Calculated properties

YI$_{3}$ (space group R-3)
functional: r2SCAN+rVV10
energy spacing of the two uppermost valence bands: 0.03 eV

Sr$_{2}$OTe (space group P4/nmm)
functional: r2SCAN+rVV10
energy spacing of the two uppermost valence bands: 0.04 eV

Sc$_{4}$In$_{2}$O$_{9}$ (space group P-3c1)
functional: r2SCAN
energy spacing of the two uppermost valence bands: 0.00 eV

RbLiSeO4 (space group P63)
functional: r2SCAN
energy spacing of the two uppermost valence bands: 0.00 eV

CsIrTe$_{2}$ (space group R3m)
functional: r2SCAN+rVV10
energy spacing of the two uppermost valence bands: 0.18 eV

BaCa3Te4 (space group P63/mmc)
functional: r2SCAN+rVV10
energy spacing of the two uppermost valence bands: 0.11 eV

DyTiO$_{3}$Cl (space group C2/m)
functional: r2SCAN
energy spacing of the two uppermost valence bands: 0.07 eV

Ca$_{2}$SiO$_{4}$ (space group P2$_{1}$/m)
functional: r2SCAN
energy spacing of the two uppermost valence bands: 0.15 eV

Li$_{3}$VO$_{4}$·6H$_{2}$O (space group R3)
functional: r2SCAN
energy spacing of the two uppermost valence bands: 0.00 eV

TlAgTe (space group Pnma)
functional: r2SCAN+rVV10
energy spacing of the two uppermost valence bands: 0.10 eV

Li$_{3}$HoEr$_{2}$Se$_{6}$ (space group C2/m)
functional: r2SCAN
energy spacing of the two uppermost valence bands: 0.00 eV

C30H22Cl6N6Pd (space group P-1)
functional: r2SCAN+rVV10
energy spacing of the two uppermost valence bands: 0.15 eV

BaB$_{2}$Se$_{4}$ (space group I4/m)
functional: r2SCAN
energy spacing of the two uppermost valence bands: 0.00 eV

Fr$_{3}$Ge$_{2}$Cl$_{7}$ (space group I4/mmm)
functional: r2SCAN+rVV10
energy spacing of the two uppermost valence bands: 0.54 eV

K2LaHoS4 (space group P2/m)
functional: r2SCAN+rVV10
energy spacing of the two uppermost valence bands: 0.00 eV

Sr2Sc2(B2O5)(BO3)2 (space group P-1)
functional: r2SCAN
energy spacing of the two uppermost valence bands: 0.18 eV